Simulation summary

| Formula | Space group | Functional | Transverse speed of sound in a polycrystal [km/s] | Elastic Debye temperature [K] |
|---|---|---|---|---|
| AlGa2PSb2 | #119 | PBEsol | 2.688 | 301.1 |
| Al3AsP2 | #119 | PBEsol | 3.920 | 469.1 |